Simulation summary

DFT-PBEsol run on rhombohedral K4ZnAsP (space group No. 160) (remark: doubtful) finished: hole mass (harmonic mean over directions) = 2.272 m_e